1. C14 Zn2Ti (P63/mmc): r²SCAN volume of the unit cell 177.5 Å³, number of atoms in the cell 12
2. Sb2O5 (C2/c): vdW-DF2 unit cell volume (28 atoms) 357.0 Å³
3. CdMgTe2 (R3m): PBE conventional cell volume (hexagonal axes) 424.0 Å³, number of formula units Z 3
4. Mo3BN5 (Pbam): r²SCAN cell volume V 354.2 Å³, number of atoms in the cell 36